Simulation summary

| Compound | Space group | Functional | Result |
|---|---|---|---|
| monoclinic PbCuIrO5 | C2/c | r²SCAN | nearest-neighbour bond length d(Cu–O) 1.88 Å; nearest-neighbour bond length d(Ir–O) 1.88 Å; nearest-neighbour bond length d(Pb–O) 2.35 Å |
| β-W(100) on a cubic ScAs(100) substrate | - | r2SCAN+rVV10 | work of separation per unit area 2.74 J/m^2; minimum distance across the interface d_min 2.47 Å; CPD 0.94 eV |
| rhombohedral BaSrPtZn | R3m | r2SCAN+rVV10 | average Bader volume per Ba atom 40.0 Å3; average Bader volume per Sr atom 40.5 Å3; average Bader volume per Pt atom 36.0 Å3; average Bader volume per Zn atom 21.7 Å3 |
| tetragonal CaPd2SiP | I4mm | r²SCAN | modulus of rigidity 46.8 GPa; modulus of elasticity 124 GPa; Poisson's ratio ν 0.33; crystal density 6.13 g cm⁻³; bulk modulus B 120 GPa; universal elastic anisotropy (AU) 0.59 |